DFT results

Crystal  Symmetry  Functional  Computed Eg (direct) [eV]
SrCF  C2/m  HSEsol  5.044